Ag1 O4 P1 (C2/c, no. 15) by r2SCAN -> electron effective mass in a direction tilted 2 degrees from the c axis 2.4 mₑ, m$_e$*[010] 3.2 mₑ, electron effective mass m* along a direction tilted 2° from the reciprocal axis a* 28 mₑ